DFT results

Formula, Space group, Functional, Unit cell volume [Å³], Number of atoms in the cell
W3VS4Se4, "P-6m2, hexagonal", PBE+D3(BJ), 219.7, 12